At the r2SCAN meta-GGA level, SrAuSi (P-6m2) shows an E$_f$ of -0.71 eV atom⁻¹. According to r2SCAN meta-GGA, hexagonal PdAl$_6$Si$_2$ (P$\bar{6}$2m) has an E$_f$ of -0.13 eV atom⁻¹. According to r2SCAN meta-GGA, KLu2FeO6 (R-3) has an E$_f$ of -2.52 eV atom⁻¹. According to PET-OMAD-S (machine-learned potential), orthorhombic BaYAgS$_2$Se (Cmcm) has an E$_f$ of -1.63 eV atom⁻¹. At the r2SCAN meta-GGA level, Ag2Sn3Se6 (C2/m) shows an E$_f$ of -0.36 eV atom⁻¹. According to RPA@r2SCAN, tetragonal Zn$_2$AgGa (P4/mmm) has an E$_f$ of 0.01 eV atom⁻¹. According to r2SCAN+rVV10, rhombohedral La$_2$SbTe (R$\bar{3}$m) has an E$_f$ of -1.73 eV atom⁻¹. At the rSCAN level, cubic MgScAu$_2$ (Fm$\bar{3}$m) shows an E$_f$ of -0.79 eV atom⁻¹. According to DFT-LDA, trigonal Ir$_3$PtNi$_2$ (P3m1) has an E$_f$ of 0.12 eV atom⁻¹. According to r2SCAN meta-GGA, orthorhombic Cu$_2$TiSe$_3$ (Pmmn) has an E$_f$ of -0.76 eV atom⁻¹. At the SevenNet-0 (machine-learned potential) level, orthorhombic strontium trisulfide (SrS$_3$) (Aea2) (remark: doubtful: it relaxed to a cell whose proportions differ from the given one's by over 8%) shows an E$_f$ of -1.02 eV atom⁻¹. At the r2SCAN meta-GGA level, Ca2InAlS5 (Cmc21) shows an E$_f$ of -1.63 eV atom⁻¹. According to r2SCAN meta-GGA, Ca2Ni4GaSi3 (P-4m2) has an E$_f$ of -0.59 eV atom⁻¹. As measured, Ag3PO4 (P-43n) has a formation enthalpy of -988.31 kJ/mol. According to DFT-LDA, trigonal silver phosphate (Ag$_3$PO$_4$) (P$\bar{3}$m1) (remark: doubtful: it includes the strain energy of another functional's geometry) has an E$_f$ of -1.27 eV atom⁻¹. At the r2SCAN meta-GGA level, tetragonal Y$_8$Ge$_5$Sb (I$\bar{4}$) shows an E$_f$ of -1.03 eV atom⁻¹. According to r2SCAN+rVV10, triclinic C$_{14}$H$_{26}$CdN$_2$O$_{14}$S$_2$ (P$\bar{1}$) has an E$_f$ of -0.61 eV atom⁻¹. According to WC, VTiTaC3 (Imm2) (remark: doubtful: it includes the strain energy of another functional's geometry) has an E$_f$ of -0.72 eV atom⁻¹. At the optB88-vdW level, monoclinic Hf$_3$FeCo$_2$Pt$_6$ (C2/m) (remark: doubtful: it includes the strain energy of another functional's geometry) shows an E$_f$ of -0.82 eV atom⁻¹. According to r2SCAN meta-GGA, orthorhombic La$_2$Au$_3$Si (Fmmm) has an E$_f$ of -0.90 eV atom⁻¹. At the r2SCAN+rVV10 level, Sr4SeS3 (P4/mmm) shows an E$_f$ of -2.46 eV atom⁻¹. According to r2SCAN+rVV10, HgIrCl6 (C2) has an E$_f$ of -0.74 eV atom⁻¹. At the r2SCAN meta-GGA level, cubic Ba$_2$AmIrO$_6$ (Fm$\bar{3}$m) shows an E$_f$ of -2.48 eV atom⁻¹. At the r2SCAN meta-GGA level, cubic ScMgZrZn (F$\bar{4}$3m) shows an E$_f$ of -0.11 eV atom⁻¹. At the HSEsol level, C15 LuRh2 (Fd-3m) shows an E$_f$ of -0.86 eV atom⁻¹.